Compound; Space group; Functional; Remark; Result
Li2YbSn; Fm-3m; DFT-r2SCAN; -; "unit cell volume 321.4 Å³; number of atoms in the cell 16; volume per atom 20.09 Å³"
Sc6MgZnO2; Fm-3m; SevenNet-l3i5 (machine-learned potential); -; "cell volume 698.1 Å³; number of formula units Z 4; volume per atom 17.45 Å³"
selenium dioxide; P2_1; SevenNet-l3i5+D3(BJ) (machine-learned potential); doubtful: it relaxed to a cell whose proportions differ from the given one's by over 8%; "volume of the unit cell 92.00 Å³; number of atoms in the cell 6"
VWMo; Cm; DFT-r2SCAN; -; "cell volume 178.6 Å³; number of atoms in the cell 12"
CuGa2Se3Cl; Cm; r2SCAN+rVV10; -; "cell volume 329.7 Å³; number of atoms in the cell 14"
FePd4; R-3m; EAM (force field); -; unit cell volume (hexagonal axes, Z = 3) 212.6 Å³
Zn5Al18O32; R3m; DFT-HSE06; -; unit-cell volume (hexagonal axes, 165 atoms) 1544 Å³
Ta3TiMo2Pt2; I4mm; DFT-r2SCAN; -; "cell volume 262.6 Å³; number of formula units Z 2"
Mg4Al6O13; I-43m; r2SCAN+rVV10; -; volume of the unit cell (46 atoms) 569.0 Å³
Ta3VIr2Co4; Amm2; DFT-r2SCAN; -; "unit cell volume 268.8 Å³; number of atoms in the cell 20"
BaSrTi2O6; Cm; DFT-r2SCAN; -; "unit cell volume 249.3 Å³; number of atoms in the cell 20; volume per atom 12.46 Å³"
CeZnAsN; P4/nmm; DFT-r2SCAN; -; "unit cell volume 143.2 Å³; number of formula units Z 2"
Na3Ba3SbBi2; P-62m; BEEF-vdW; -; "unit-cell volume (Z = 1) 340.3 Å³; volume per atom 37.81 Å³"
YPu2F8; C2/m; r2SCAN+U; -; "conventional cell volume (Z = 2) 372.2 Å³; volume per atom 16.92 Å³"
Y2BiO2; I4/mmm; DFT-HSE06; -; "unit-cell volume 201.3 Å³; number of formula units Z 2"
KBSi2O6; P212121; DFT-r2SCAN; -; "volume of the conventional unit cell 489.5 Å³; number of formula units Z 4"
W3Ta5; P2/m; EAM (force field); -; conventional cell volume (Z = 1) 136.9 Å³
La2YGa6; R-3m; BEEF-vdW; -; "volume of the conventional unit cell (hexagonal axes) 629.6 Å³; number of formula units Z 3"
HfZr2S3Se3; Cm; r2SCAN+D3(BJ); -; "unit-cell volume 430.9 Å³; number of atoms in the cell 18; volume per atom 23.94 Å³"
Ni2CuAl; P4/mmm; r2SCAN-L; -; "volume of the unit cell 45.50 Å³; number of atoms in the cell 4"
W2ZnO4; Fd-3m; DFT-r2SCAN; -; volume of the unit cell (Z = 8) 619.2 Å³
Sr3BaO4; Pm-3m; DFT-PBEsol; -; "conventional cell volume 143.1 Å³; number of formula units Z 1"
V4P2O; P-6m2; DFT-PBE; -; "volume of the conventional unit cell 92.30 Å³; number of atoms in the cell 7"
Sc2InN3; Immm; PET-OMAD-S (machine-learned potential); -; unit cell volume (12 atoms) 139.4 Å³
Al6N2P3As; P3m1; DFT (LDA); -; "unit cell volume 202.5 Å³; number of formula units Z 1"
GaMo3N5; P31m; DFT-r2SCAN; -; cell volume V (27 atoms) 291.9 Å³
cubic lutetium dihydride; -; DFT-r2SCAN; -; "conventional cell volume (12 atoms) 124.4 Å³; volume per atom 10.37 Å³"
ZrTi2PdNi3P4; Pm; SevenNet-l3i5 (machine-learned potential); -; "unit cell volume 156.9 Å³; number of formula units Z 1"
MgEuTl; Pnma; PBE+U; -; unit cell volume (12 atoms) 363.4 Å³
K3In3RuO8; R-3m; DFT-r2SCAN; -; "cell volume V (hexagonal axes, Z = 3) 674.1 Å³; volume per atom 14.98 Å³"
Na3HgF6; R3; vdW-DF-cx; -; volume of the unit cell (hexagonal axes, Z = 3) 449.7 Å³
Si3P4; Fd-3m; MACE-MPA-0 (machine-learned potential); -; unit-cell volume (56 atoms) 966.7 Å³